Simulation summary

FeGaMnV [P-43m] by r²SCAN (remark: doubtful: the cell isn't fully relaxed) -> conventional cell volume (Z = 4) 197.4 Å³, volume per atom 12.34 Å³
BrHSi [C2/m] by r2SCAN+rVV10 -> unit-cell volume (Z = 4) 258.5 Å³, volume per atom 21.54 Å³
Bi3Te8Tl3Zr [R-3m] by r2SCAN+rVV10 -> unit-cell volume (hexagonal axes) 1611 Å³, number of atoms in the cell 45
PtS [Fm-3m] by LDA -> conventional cell volume (8 atoms) 121.7 Å³
O10Pb4Ti [P-1] by HSE -> unit cell volume (Z = 2) 391.5 Å³, volume per atom 13.05 Å³
BaPd2SbSn [P4/nmm] by PET-MAD-S 1.6 (machine-learned potential) -> volume of the unit cell (10 atoms) 244.2 Å³
Ba2OSe3Si [P21/m] by SevenNet-l3i5+D3(BJ) (machine-learned potential) -> unit cell volume (Z = 2) 419.7 Å³
CaNb4O11 [P6322] by r²SCAN -> cell volume V (32 atoms) 413.4 Å³, volume per atom 12.92 Å³
AlLa2O6Ru [R-3] by SevenNet-0 (machine-learned potential) -> unit-cell volume (hexagonal axes) 360.7 Å³, number of formula units Z 3
MgLaPt [P4/nmm] by r2SCAN+SOC -> unit-cell volume (Z = 2) 141.3 Å³, volume per atom 23.56 Å³
CaO2 [P63/mmc] by optB86b-vdW -> volume of the conventional unit cell 82.98 Å³, number of atoms in the cell 6
LaLuO3 [P3m1] by GGA-PBEsol -> volume of the conventional unit cell 71.43 Å³, number of atoms in the cell 5, volume per atom 14.29 Å³
CaI2Li4Se2 [P4/mmm] by GGA-PBEsol -> cell volume (Z = 1) 234.5 Å³, volume per atom 26.05 Å³
KRbS [P4/nmm] by HSE -> unit-cell volume 204.4 Å³, number of formula units Z 2
In2S4Zn [Aem2] by r²SCAN -> unit cell volume 676.2 Å³, number of atoms in the cell 28
LiMn2O4 [P-3m1] by r2SCAN+U -> volume of the conventional unit cell 136.1 Å³, number of atoms in the cell 14
Nb2Ta3 [I4/mmm] by r²SCAN -> conventional cell volume 180.6 Å³, number of formula units Z 2, volume per atom 18.06 Å³
GeMgO4Zn2 [Pmm2] by rVV10 -> cell volume 111.2 Å³, number of formula units Z 1
GeS2SiY4 [Cmmm] by PET-MAD-S 1.6 (machine-learned potential) -> cell volume V 376.5 Å³, number of formula units Z 2
In2K [Imma] by GGA-PBEsol -> unit cell volume 372.0 Å³, number of formula units Z 4
P2Se [P21/m] by r2SCAN+rVV10 -> unit cell volume 127.6 Å³, number of atoms in the cell 6, volume per atom 21.27 Å³
HfMnO6Sr2 [P4/mmm] by PET-OMat-S (machine-learned potential) (remark: not the ground state) -> cell volume V 130.6 Å³, number of atoms in the cell 10
Ca2SiB2O7 [P-421m] by HSE -> conventional cell volume (Z = 2) 242.6 Å³
MgGa2Se2S2 [R-3m] by HSE06+D3 -> unit cell volume (hexagonal axes, Z = 3) 454.9 Å³